crystal, symmetry, method, result
Bi3Ba2, P4/mbm, r2SCAN+rVV10, unit cell volume (10 atoms) 384.0 Å³
SnNCl, P3m1, PBE+D3, unit cell volume (Z = 1) 56.33 Å³
Sn2ZnMgO6, R3, PBEsol, cell volume (hexagonal axes) 341.5 Å³; number of atoms in the cell 30; volume per atom 11.38 Å³
IrZrP, P63mc, r2SCAN, cell volume V 101.0 Å³; number of atoms in the cell 6
Ga3NP2, Imm2, MS-PBEl, unit cell volume (12 atoms) 205.8 Å³
GaYO3, R32, PBEsol, "unit cell volume (hexagonal axes, 30 atoms) 359.7 Å³"
Cu11NiCa, C2/m, r2SCAN, conventional cell volume 334.4 Å³; number of atoms in the cell 26
TaSi, P63/mmc, optB88-vdW, unit cell volume (4 atoms) 84.01 Å³; volume per atom 21.00 Å³
cubic perovskite TaAgO3, -, HSE06, cell volume 62.01 Å³; number of formula units Z 1
GaInMg2Sr, Fmm2, PET-MAD-S 1.6 (machine-learned potential), cell volume 521.0 Å³; number of formula units Z 4; volume per atom 26.05 Å³
Hf3Ge2, P4/mbm, PBEsol, unit cell volume 183.2 Å³; number of atoms in the cell 10
ZnTi2N MAX phase, -, PBEsol, volume of the unit cell 102.1 Å³; number of formula units Z 2
Yb2SbH, P4/nmm, r2SCAN+rVV10, volume of the conventional unit cell (8 atoms) 169.2 Å³
Cd4MnS5, P3m1, PBE, unit cell volume (Z = 2) 506.4 Å³
Co2Lu2Y2Mg3, P2/m, PET-OMat-S (machine-learned potential), conventional cell volume 210.1 Å³; number of atoms in the cell 9
Au2MgSiS4, I-42m, PBEsol+U, volume of the unit cell 332.9 Å³; number of atoms in the cell 16
Na3RbBr4, Pm-3m, PBEsol, cell volume V (8 atoms) 245.3 Å³; volume per atom 30.67 Å³
Ca2HgGe, Fm-3m, HISS+SOC, unit-cell volume 408.9 Å³; number of atoms in the cell 16; volume per atom 25.55 Å³
Au3Rb2CsAs2, R-3m, LDA, "unit cell volume (hexagonal axes, Z = 3) 655.6 Å³; volume per atom 27.32 Å³"
K2MgBr2I2, I4/mmm, HSE06, unit cell volume 507.2 Å³; number of atoms in the cell 14
W3Nb, Cmmm, PBEsol, unit-cell volume (Z = 2) 128.7 Å³
ZrSSe, P-3m1, optB88-vdW, unit-cell volume 145.4 Å³; number of atoms in the cell 6; volume per atom 24.23 Å³
K2CsAsO4, I-42m, HSE06, conventional cell volume (16 atoms) 330.0 Å³; volume per atom 20.62 Å³
InAuPdTi, F-43m, HSE06, conventional cell volume (Z = 4) 274.2 Å³